First-principles data

At the DFT (r2SCAN) level, orthorhombic CaCu2O4 (Pbcm, No. 57) shows a theoretical band gap of 0.85 eV.

According to r2SCAN+rVV10, trigonal RbKNpBr6 (P-31c, No. 163) has a magnetic moment of 0.33 μB per atom.

According to DFT (r2SCAN), trigonal PuMg2As2 (P-3m1, No. 164) has a volume of 23.1 Å³ per atom.

At the DFT (r2SCAN) level, ScCoPdAl (F-43m) shows a colour CIELAB (L*) of 76, a colour CIELAB (a*) of -7, a colour CIELAB (b*) of 10 and a colour CIELAB (C*) of 12.

According to DFT (r2SCAN), monoclinic Mg2Au2Ga3 (C2/m, No. 12) has a mean Bader basin volume (Mg) of 6.8 Å³, a mean Bader basin volume (Au) of 29.4 Å³ and a mean Bader basin volume (Ga) of 18.5 Å³.

At the optB88-vdW level, triclinic WMo2 (P-1, No. 2) (-3% equibiaxial strain in (010)) shows a density of states within about 0.2 eV of the Fermi level of 0.592 states/eV per atom.

According to DFT (r2SCAN), rhombohedral Cu3Pd13S7 (R3m, No. 160) has a mean Bader charge (Cu) of 0.48 e, a mean Bader charge (Pd) of 0.14 e and a mean Bader charge (S) of -0.47 e.

According to hybrid DFT (HSE06), a (100)-oriented orthorhombic Cd3ZnO4 surface (Pmn21, No. 31) (terminated by CdZnO2 over O, from the bulk band edges) has a surface ionization energy of 6.87 eV.

At the DFT (r2SCAN) level, RaPbSi2O6 (Cmcm) shows an energy above hull of 0.0 meV/atom, a cohesive energy of 5.86 eV/atom, a density of 6.00 g/cm³ and a formation energy with spin-orbit coupling of -2.768 eV/atom.

According to hybrid DFT (HSE06), the point defect In(Cd) (site 1 of 3) in trigonal Mg2Cd3ZnS6 (P3m1, No. 156) (1/12 substitution) (remark: doubtful) has a net spin moment of the cell of 0.011 μB and a largest spin moment on one atom of 0.008 μB.

At the DFT (r2SCAN) level, monoclinic AuTeO4 (C2/m, No. 12) shows an electron density of states mass of 2.3 m_e, an effective density of conduction states at 300 K of 8.7e+19 per cm³, a distance to the next conduction band of 0.72 eV, a hole mass of 2.0 m_e, a hole density of states mass of 3.9 m_e and an effective density of valence states at 300 K of 2e+20 per cm³.

At the DFT (r2SCAN) level, monoclinic Sc6NS2 (P21/c, No. 14) shows a states at the Fermi level per eV per atom of its element (Sc 3d) of 0.96, a states at the Fermi level per eV per atom of its element (N 2p) of 0.070 and a states at the Fermi level per eV per atom of its element (S 3p) of 0.058.

According to DFT (r2SCAN), monoclinic Pd5Sb (C2/m, No. 12) has an elastic constant (C44) of 60.0 GPa, an elastic constant (C55) of 37.3 GPa, an elastic constant (C66) of 55.5 GPa, an elastic constant (C15) of 27.4 GPa, an elastic constant (C25) of 6.0 GPa and an elastic constant (C35) of -27.7 GPa.

At the DFT (r2SCAN) level, rhombohedral Cs2ScU3O12 (R-3m, No. 166) shows an interband ε2 (3 eV) of 1.1 and an interband ε2 (5 eV) of 2.4.

At the DFT (r2SCAN) level, monoclinic IrPd8Pt2 (C2/m, No. 12) shows a nearest neighbours (Pd–Pd) of 2.72 Å, a nearest neighbours (Ir–Pd) of 2.74 Å and a nearest neighbours (Pt–Pt) of 2.74 Å.

According to DFT (r2SCAN), a (001) film of Sr2PdIn2 (about 11 Å thick (on the ordered crystal's own axes)) has a theoretical band gap of 0.00 eV.